DFT results

Au4In3Sn (Pmm2) by PBE => volume of the conventional unit cell 177.0 Å³, number of formula units Z 1
ScSbSe3 (R3m) by PET-OMAD-S+D3(BJ) (machine-learned potential) => cell volume (hexagonal axes) 349.6 Å³, number of atoms in the cell 15
monoclinic zirconium titanium tin oxide Zr2TiSnO8 (P2) by HSE06 => unit-cell volume 140.3 Å³, number of formula units Z 1
tetragonal Cs3Tl5 intermetallic (P4/mmm) by r²SCAN+rVV10 => unit-cell volume 356.3 Å³, number of formula units Z 1
tetragonal ScPd5Zn4 intermetallic (P4/mmm) by r2SCAN => volume of the conventional unit cell (Z = 1) 147.1 Å³, volume per atom 14.71 Å³
chalcopyrite CuInS2 (I-42d) by PET-MAD-S 1.6+D3(BJ) (machine-learned potential) => volume of the conventional unit cell (16 atoms) 333.7 Å³
rhombohedral aluminum indium gallium sulfide AlInGa2S6 (R3) by PET-OMat-S (machine-learned potential) => unit-cell volume (hexagonal axes) 583.9 Å³, number of formula units Z 3
Mn2CuSb3 (P-4m2) by r2SCAN => volume of the conventional unit cell (Z = 1) 115.6 Å³
CdHgS2 (P-4m2) by PBEsol => unit-cell volume 100.5 Å³, number of atoms in the cell 4, volume per atom 25.13 Å³
rhombohedral Ca5Se4I2 (R3m) by r²SCAN+rVV10 => conventional cell volume (hexagonal axes, 33 atoms) 967.9 Å³
monoclinic barium silver bismuth sulfide Ba2Ag5BiS6 (C2/m) by r2SCAN => cell volume V 663.6 Å³, number of atoms in the cell 28, volume per atom 23.70 Å³
orthorhombic BeCN2 (Pnma) by r²SCAN+rVV10 => volume of the unit cell 122.7 Å³, number of formula units Z 4
A15 PbNb3 (Pm-3n) by PET-MAD-S 1.6 (machine-learned potential) => unit cell volume (Z = 2) 154.1 Å³, volume per atom 19.26 Å³
orthorhombic Nb4PdPt5 intermetallic (Cmmm) by r2SCAN => unit cell volume 320.1 Å³, number of atoms in the cell 20
triclinic Zn2Cu4Si2TeSe7 (P1) by r2SCAN => unit cell volume 348.9 Å³, number of formula units Z 1, volume per atom 21.81 Å³
tetragonal MnFePd6 intermetallic (P4/mmm) by PBE => unit-cell volume 118.8 Å³, number of formula units Z 1, volume per atom 14.85 Å³